Computed values

[r²SCAN] trigonal Hf3ScC2Se2 (space group P3m1): L* value = 69, a* value = 4, color parameter b* = 5, CIE 1976 a,b chroma = 6
[r²SCAN] Sc4RhPt2Zn (space group R-3m): L* value = 70, a* value = 6, color parameter b* = 17, CIE 1976 a,b chroma = 18
[r²SCAN] Sc2MgAu4Zn (space group R-3m): L* value = 78, a* value = 8, color parameter b* = 15, CIE 1976 a,b chroma = 17
[r²SCAN] TiPtCuGa (space group F-43m): L* value = 74, a* value = 3, color parameter b* = 2, CIE 1976 a,b chroma = 4
[r2SCAN+rVV10] La4BiSb2Se (space group P2/m): L* value = 66, a* value = 0.00, color parameter b* = -1, CIE 1976 a,b chroma = 1
[r²SCAN] tetragonal Au3PtLa2Ge4 (space group P-4m2): L* value = 78, a* value = 1, color parameter b* = 3, CIE 1976 a,b chroma = 3
[r²SCAN] orthorhombic SnGa6Cu6 (space group Immm): L* value = 90, a* value = -1, color parameter b* = 1, CIE 1976 a,b chroma = 2
[r²SCAN] tetragonal SnPd8 (space group I4/mmm): L* value = 84, a* value = 0.00, color parameter b* = 4, CIE 1976 a,b chroma = 4